First-principles data

r²SCAN+U run on Fe2PaTiO6 (space group #1) finished: depth of the other spin channel's band edge below the valence band maximum = 0.87 eV, energy separation between the spin-up and spin-down conduction band minima = 0.09 eV
r²SCAN run on Eu5O4(SeO3)2Br3 (space group #12) finished: depth of the other spin channel's band edge below the valence band maximum = 0.36 eV, energy separation between the spin-up and spin-down conduction band minima = 3.80 eV
r²SCAN+U run on Na10Mn2O9 (space group #2) finished: depth of the other spin channel's band edge below the valence band maximum = 0.47 eV, energy separation between the spin-up and spin-down conduction band minima = 0.95 eV
r²SCAN+U run on CaZn2MnF8 (space group I-4) finished: depth of the other spin channel's band edge below the valence band maximum = 1.44 eV, energy separation between the spin-up and spin-down conduction band minima = 0.29 eV
r²SCAN+U run on Ca2MgPuO6 (space group P21/c) finished: depth of the other spin channel's band edge below the valence band maximum = 0.91 eV, energy separation between the spin-up and spin-down conduction band minima = 0.70 eV
r²SCAN+U+rVV10 run on Cs4CoCl6 (space group #9) finished: depth of the other spin channel's band edge below the valence band maximum = 0.01 eV, energy separation between the spin-up and spin-down conduction band minima = 1.36 eV
r²SCAN run on Sr2Cu2PuS5 (space group #12) finished: depth of the other spin channel's band edge below the valence band maximum = 0.19 eV, energy separation between the spin-up and spin-down conduction band minima = 1.49 eV
r²SCAN+U run on GaVF6 (space group #148) finished: depth of the other spin channel's band edge below the valence band maximum = 3.28 eV, energy separation between the spin-up and spin-down conduction band minima = 1.29 eV